MgRuRhSn in F-43m, #216 | r²SCAN | Ru 4d PDOS at EF (states/eV/Ru atom): 0.61 | Rh 4d PDOS at EF (states/eV/Rh atom): 0.26 | Sn 5s PDOS at EF (states/eV/Sn atom): 0.025 | Sn 5p PDOS at EF (states/eV/Sn atom): 0.16
LaGaBi2 in P6/mmm, #191 | r²SCAN+rVV10 | highest phonon frequency ω_max: 257 1/cm | first moment of the normalized phonon density of states: 94 1/cm | ΘD from the first moment of the phonon DOS: 180 K | largest phonon band gap: 40 1/cm | ZPE: 17.5 meV/atom | isochoric specific heat capacity (298 K): 0.156 J/g·K
La2N in P-3m1, #164 | HSE06 | calculated electronic band gap: 0.00 eV
Ba2OsCoO6 in Fm-3m | r²SCAN (remark: not the ground state; doubtful: the cell isn't fully relaxed) | V/N: 13.0 A^3/atom
Ta2Pt3S8 in Pbam, #55 | r²SCAN + spin-orbit coupling (remark: The undoped crystal's own electrons and holes change the coefficient by 10 μV/K or more up to 10¹⁸ per cm³ at 600 K and up to 10¹⁹ at 900 K, and the second set's often at heavier doping and lower temperature too. Those values, of which some even have their sign reversed, hang on the gap, and on giving electrons and holes the same relaxation time. r2SCAN usually makes a gap too narrow) | Sa (undoped, 600 K): 400 μV K⁻¹ | Sa (undoped, 900 K): 101 μV K⁻¹ | intrinsic Seebeck coefficient along the b axis at 600 K: 284 μV K⁻¹ | intrinsic Seebeck coefficient along the b axis at 900 K: 177 μV K⁻¹ | thermopower S (undoped, c direction, 600 K): -591 μV K⁻¹ | thermopower S (undoped, c direction, 900 K): -452 μV K⁻¹
Ni5BiIn9 in P31m, #157 | PET-OMat-S (machine-learned potential) | formation enthalpy: 0.02 eV atom⁻¹
P2O3F4 in Pcca, #54 | HSE06+D3 | formation enthalpy: -2.45 eV atom⁻¹
HfIrCu in Cmcm, #63 | r²SCAN | minimum eigenvalue of the electron-phonon resistivity tensor ρe-ph at 300 K: 20.11 micro-ohm cm
Ba2Ca2O2SeTe in P3m1, #156 | r²SCAN+D3(BJ) | electron band mass: 0.37 m_e
ScAu8 in I4/mmm, #139 | r²SCAN | interband imaginary permittivity ε″ at 0.5 eV: 140 | interband imaginary permittivity ε″ at 0.75 eV: 61 | interband imaginary permittivity ε″ at 1 eV: 35 | interband imaginary permittivity ε″ at 1.25 eV: 22 | interband imaginary permittivity ε″ at 1.5 eV: 16 | interband imaginary permittivity ε″ at 2 eV: 8.6
InAlO3 in R32, #155 | PBEsol | V/N: 10.6 A^3/atom
Hf3N4 in C2/m, #12, H in an interstitial position | r²SCAN with HSE06 band edges | charge-state transition level (+/0) under the CBM: 0.00 eV
CdNi2TeO6 in R3 | r²SCAN+U | frequency of the lowest Γ-point optical mode: 116 1/cm
TlAg3HfTe4 in P-43m, #215 | r²SCAN+rVV10 | calculated electronic band gap: 1.86 eV
PbSn2Be2Te5 in I4mm, #107 | evGW0@r²SCAN (remark: doubtful: the gap is so narrow that the bands may be crossed or inverted) | calculated direct band gap: 0.328 eV
amorphous Si52Al25Zr23 oxide | r²SCAN+rVV10 (remark: a learned potential made the glass; this method failed its lab check; its conductivities tend to be low) | thermal conductivity at 100 K from Allen-Feldman theory: 0.423 W/mK | thermal conductivity at 150 K from Allen-Feldman theory: 0.584 W/mK | thermal conductivity at 200 K from Allen-Feldman theory: 0.695 W/mK | thermal conductivity at 250 K from Allen-Feldman theory: 0.775 W/mK | thermal conductivity at 400 K from Allen-Feldman theory: 0.916 W/mK | thermal conductivity at 500 K from Allen-Feldman theory: 0.966 W/mK
LaScAu in P4/nmm, #129 | r²SCAN | La 5d PDOS at EF (states/eV/La atom): 0.95 | La 4f PDOS at EF (states/eV/La atom): 0.10 | Sc 3d PDOS at EF (states/eV/Sc atom): 0.90 | Au 5d PDOS at EF (states/eV/Au atom): 0.048
TiSnS2Se2 in P-3m1, #164 | HSE06+D3 | V/N: 23.1 A^3/atom
amorphous Hf59Al35Y6 oxide | r²SCAN with HSE06's shift (remark: a learned potential made the glass) | calculated Eg (Tauc): 5.711 eV | RI at 633 nm: 1.954
CaNi4Bi12 in Im-3, #204 | r²SCAN+rVV10 | ⟨q_Bader⟩(Ca): 1.37 e | ⟨q_Bader⟩(Ni): -0.26 e | ⟨q_Bader⟩(Bi): -0.03 e
NaCl-type TmBi | HSE06 | electrical conductivity per relaxation time σ/τ of the undoped material at 300 K: 110 ×10¹⁸ per Ω m s | electrical conductivity per relaxation time σ/τ of the undoped material at 600 K: 110 ×10¹⁸ per Ω m s | electrical conductivity per relaxation time σ/τ of the undoped material at 900 K: 110 ×10¹⁸ per Ω m s
Cu5CoPd3Pt in Pmm2, #25 | r²SCAN | cell length a: 2.742 Å | lattice constant b: 3.463 Å | lattice parameter c: 13.67 Å | mass per unit volume: 11.40 g/cm^3 | average nearest-neighbour interatomic distance: 2.580 Å
MgNb2Rh3 in P4/mmm | mBEEF (remark: doubtful: the average over energy may be far from the value at the Fermi level itself, and can even change the other way) | density of states N(E) averaged over approximately EF ± 0.2 eV: 0.823 states/eV per atom
EuHg2 in P6/mmm, #191 | r²SCAN | n(Eu 5d) per atom summed over filled states: 2.0 | centre of gravity of the occupied Eu 5d states with respect to the Fermi energy: -2.60 eV | n(Eu 4f) per atom summed over filled states: 6.9 | centre of gravity of the occupied Eu 4f states with respect to the Fermi energy: -0.41 eV | n(Hg 5d) per atom summed over filled states: 9.9 | centre of gravity of the occupied Hg 5d states with respect to the Fermi energy: -7.61 eV
LiHfNi4 in F-43m | r²SCAN+rVV10 | net magnetization: 0.00 μB/atom
(110)-oriented G-phase MnAl12 surface, outermost layer Al, subsurface 2 Al | r²SCAN | average surface stress (fxx + fyy)/2 (positive in tension): 1.1 N/m
InGaTe in Imma, #74, temperature: 300 | Boltzmann equation in the hybrid HSE06 | average frequency-normalised phonon broadening at 300 K at the HSE06 level: 12.7 %
Cu2MgSiSe4 in Pmn21, F on Se's site, site 4b at 0.23 0.84 0.87, in the growth that favours it most | r²SCAN with HSE06 band edges | defect formation energy with EF halfway between the VBM and CBM: 2.41 eV
BaGeSi in P213 | r²SCAN + spin-orbit coupling | hole-band spin splitting: 22 meV | spin splitting ΔCB: 7 meV
Na3Pb2PaTe6 in C2/m, #12 | r²SCAN+rVV10 | n(Te 5s) per atom summed over filled states: 1.7 | occupied Te 5s band center relative to the valence band maximum: -10.23 eV | n(Te 5p) per atom summed over filled states: 4.6 | occupied Te 5p band center relative to the valence band maximum: -1.64 eV
La21Mn8C12Sb7 in Fm-3m | r²SCAN | absorption cross section per unit volume of a small sphere in water from 400 to 700 nm: 14 μm²/μm³ | absorption cross section per unit volume of a small sphere in water from 700 to 1350 nm: 6.7 μm²/μm³
Pd6Sc5Te18 in C2/m, #12, spin-paired calculation | r²SCAN+rVV10 | V/N: 26.6 A^3/atom